Calculated properties

HSE06 predicts that CsGaOCl₂ in No. 57 (temperature: 300) has a lattice thermal conductivity in its best direction at 300 K by the Boltzmann equation in HSE06 of 1.19 W/(m K), a mean lattice thermal conductivity with one isotope of each element at 300 K by the Boltzmann equation in HSE06 of 0.60 W/(m K), a share of the heat-carrying phonons' scattering that is by four-phonon collisions at 300 K by the Boltzmann equation in HSE06 of 24.9 %, a free path beyond which half of the heat is carried at 300 K by the Boltzmann equation in HSE06 of 2.0 nm, a lattice thermal conductivity along a at 300 K by the Boltzmann equation in HSE06 of 0.31 W/(m K) and a lattice thermal conductivity along b at 300 K by the Boltzmann equation in HSE06 of 0.29 W/(m K). HSE06 predicts that defect spinel Zn₂Ti₃O₈ (temperature: 300) has a lattice thermal conductivity in its best direction at 300 K by the Boltzmann equation in HSE06 of 9.13 W/(m K), a mean lattice thermal conductivity with one isotope of each element at 300 K by the Boltzmann equation in HSE06 of 9.18 W/(m K), a share of the heat-carrying phonons' scattering that is by four-phonon collisions at 300 K by the Boltzmann equation in HSE06 of 5.6 %, a free path beyond which half of the heat is carried at 300 K by the Boltzmann equation in HSE06 of 157.3 nm, a lattice thermal conductivity along a at 300 K by the Boltzmann equation in HSE06 of 9.13 W/(m K) and a lattice thermal conductivity along b at 300 K by the Boltzmann equation in HSE06 of 9.13 W/(m K).